crystal; symmetry; system; theory; volume [Å³ per atom]
Ag3Au4Pd; I4/mmm, no. 139; biaxially strained by +1.2% in the (001) plane; r2SCAN; 17.1
LiMn5Br12; C2/m; -; r²SCAN+U+rVV10; 26.3
MoTiGeC3; P3m1, no. 156; biaxially strained by -0.8% in the (0001) plane; HSE06; 12.4
ZrNbMoN5; Cmc21; -; r2SCAN; 13.3